Computed values

formula & symmetry & case & functional & remark & result \\
\hline
SnS1−xTex (x = 0.1) & Pnma, no. 62 & chemically disordered alloy & HSE06 hybrid DFT & - & energy of the lowest conduction band near the k-point (0, 0.49, 0.12) above the valence-band top 1.44 eV \\
SrxBa1−xBi2Ta2O9 (x = 0.5) & I4/mmm, no. 139 & chemically disordered alloy & HSE06 hybrid DFT & The cell didn't keep the structure that is given, since the atoms of one kind of site moved 0.47 Å together, so its values are those of a distorted form & Ec(k) − E_VBM at zone-boundary k = (0, 0, 1) 3.74 eV \\
Hf(S1−xSex)2 (x = 0.6295) & P-3m1, no. 164 & chemically disordered alloy & HSE06 hybrid DFT & - & band gap from the valence band maximum to the conduction band edge at M 1.54 eV; energy of the lowest conduction band near the k-point (0, 0.29, 0.26) above the valence-band top 1.76 eV \\
Ta0.75Nb1.25O5 & C2/c & random alloy & HSE06 hybrid DFT & - & energy of the lowest conduction band near the k-point (0.17, 0.44, −0.08) above the valence-band top 4.32 eV; Ec(k) − E_VBM at zone-boundary k = (0.5, 0.5, 0) 4.34 eV; energy of the lowest conduction band near the k-point (0, 0.56, 0) above the valence-band top 4.34 eV; Ec(k) − E_VBM at zone-boundary k = (1, 0, 0) 4.44 eV \\